At the r2SCAN+rVV10 level, Zr5ZnSb3 in P63/mcm, no. 193 shows a magnetic moment of 0.00 μB per formula unit.
According to r²SCAN, BaMnPF in P4/nmm, no. 129 has a magnetic moment of 0.00 μB per formula unit.
At the r²SCAN level, Tl2LaBr5 in Pnma, no. 62 shows a magnetic moment of 0.00 μB per formula unit.
According to r²SCAN, triclinic BiTaO4 has a magnetic moment of 0.00 μB per formula unit.
At the r2SCAN+rVV10 level, alpha-K2ZnBr4 shows a magnetic moment of 0.00 μB per formula unit.
According to r2SCAN+rVV10, Rb3FeS3 in P21/c, no. 14 has a magnetic moment of 0.00 μB per formula unit.
According to r2SCAN+rVV10, Ge5Se4S in Cc, no. 9 has a magnetic moment of 0.00 μB per formula unit.
According to r²SCAN, PmTaBr8 in P-1, no. 2 (remark: 4f moments left out) has a magnetic moment of 0.00 μB per formula unit.
According to GGA-PBE, NaFeO2 in P3121, no. 152 has a magnetic moment of 0.00 μB per formula unit.
According to HSE, Pt3Ni in R-3m, no. 166 has a magnetic moment of 2.07 μB per formula unit.
At the r2SCAN+rVV10 level, Bi2O2IBr in P4mm, no. 99 shows a magnetic moment of 0.00 μB per formula unit.
At the r2SCAN+U level, Ba2Co6Pt3O14 in R-3m shows a magnetic moment of 0.00 μB per formula unit.
At the r²SCAN level, Ni3Sb in Pmmn shows a magnetic moment of 0.00 μB per formula unit.
According to r²SCAN, CuGeC in P3, no. 143 (remark: the magnetic order is undecided) has a magnetic moment of 0.04 μB per formula unit.
At the GGA-PBEsol level, NiAl3Ge3 in P-3m1 shows a magnetic moment of 0.00 μB per formula unit.
At the rev-vdW-DF2 level, C16 Zr2Ni shows a magnetic moment of 0.00 μB per formula unit.